First-principles data

According to DFT (r2SCAN), zirconium zinc silicide (Zr4ZnSi) (P4/mcc) has an average Bader charge of Zr of 0.75 e, an average Bader charge of Zn of -1.31 e and an average Bader charge of Si of -1.68 e.

According to SOGGA, Pt5Se6Te4 (P-3m1) has a computed Eg of 0.00 eV.

At the r²SCAN+U level, Ca2Cr(PO4)2·2H2O (P-1) shows an absolute value of eQV_zz/h at the chromium nucleus of 14.9 MHz, a max. NQR freq. (Cr) of 7.48 MHz, an electric field gradient Vzz at P of 1.87 ×10²¹ V/m² and a P-site field-gradient asymmetry parameter of 0.56.

At the rVV10 level, SnPt2S6 (C2/m) shows an average electron effective mass of 0.58 m₀.

According to r²SCAN+U, zirconium tantalum vanadium oxide (ZrTaVO6) (P4_2nm) (remark: without LO-TO splitting) has a highest optical phonon frequency at Γ of 831 cm-1.

At the r²SCAN with spin–orbit coupling level, the Hf-Fe-Co compound Hf5Fe4Co (P4/mmm) shows a Co orbital moment for magnetization along the b axis of 0.064 μB and a mL(Co) with spins along the a direction of 0.058 μB.

According to DFT (r2SCAN), HfRhPdCu (Pmmm) has a real part of the dielectric constant at a wavelength of 633 nm of 27 and an imaginary permittivity ε″ at 633 nm of 33.

According to DFT (r2SCAN), the Ca-Zn-In compound Ca3Zn9In2 (Immm) has a Drude plasma energy ħΩ_p of 4.91 eV, a Fermi velocity vF (rms) of 7.06 ×10⁵ m/s, a bulk resistivity × electron mean free path of 15.2 ×10⁻¹⁶ Ω m², a minimum plasma frequency of 4.43 eV, a highest plasma frequency ωp in any direction of 5.57 eV and a product of resistivity and electron mean free path along the most favourable axis of 12.3 ×10⁻¹⁶ Ω m².